r2SCAN predicts that SnSi5 (space group P21/m, No. 11) has a ΔE_f of 0.05 eV per atom. HSEsol predicts that chalcopyrite ZnSiSb2 has a ΔE_f of -0.02 eV per atom. PBEsol predicts that InFe (space group Pm-3m, No. 221) has a ΔE_f of 0.29 eV per atom. HSE06 gives CuIr3 (space group Cmmm) a ΔE_f of 0.18 eV per atom. r2SCAN predicts that Al3Pt2Sr (space group C2/m, No. 12) has a ΔE_f of -0.96 eV per atom. r2SCAN predicts that SnPdU (space group P63/mmc, No. 194) has a ΔE_f of -0.55 eV per atom. MS0 gives Cu5Mg (space group C2/m, No. 12) (remark: doubtful: it includes the strain energy of another functional's geometry) a ΔE_f of -0.04 eV per atom. r2SCAN+rVV10 gives ZnGeAsP (space group I212121, No. 24) a ΔE_f of -0.24 eV per atom. r2SCAN gives PbSO3 (space group P21/m) a ΔE_f of -1.45 eV per atom. Measurements on PbSO3 (phase not stated) find a formation enthalpy of -669.9 kJ/mol (298 K). r2SCAN+U gives TiNi2BaO6 (space group C2/m, No. 12) a ΔE_f of -2.17 eV per atom. r2SCAN predicts that Mn5Sb2 (space group Ibam, No. 72) has a ΔE_f of -0.10 eV per atom. r2SCAN gives Ru2MnTi (space group Fm-3m, No. 225) a ΔE_f of -0.45 eV per atom. r2SCAN gives Pd2Ti2La (space group C2/m, No. 12) a ΔE_f of -0.43 eV per atom. r2SCAN gives SnRhCa (space group P4/nmm, No. 129) a ΔE_f of -0.73 eV per atom. r2SCAN+rVV10 gives a substitutionally disordered alloy of Pb0.5In0.5Te (space group Fm-3m, No. 225) a ΔE_f of -0.41 eV per atom. optPBE-vdW predicts that W7Nb2 (space group P-3m1, No. 164) has a ΔE_f of -0.06 eV per atom.